[r2SCAN+rVV10] C12H12N2O2S2 [P-1, no. 2]: calculated electronic band gap = 3.4 eV
[DFT-r2SCAN] BaNiGe3 [I4mm, no. 107]: mean interband ε″ (800–2500 nm) = 28
[r2SCAN shifted to the HSE06 gap] yttrium tantalate (YTaO4) [Cmc2_1, no. 36]: photon energy hν at the 1 per micron onset of direct absorption = 5.43 eV, calculated E_onset − Eg = 0.26 eV, photon energy hν at the 10 per micron onset of direct absorption = 5.84 eV, absorption coefficient at 589 nm from direct transitions = 0.00 per μm, maximum theoretical PV efficiency for a 0.5-micrometer-thick absorber (direct absorption only) = 0.0 %
[rVV10] Sn3Te4 [R-3m, no. 166]: density of states within about 0.4 eV of the Fermi energy = 0.553 states/eV per atom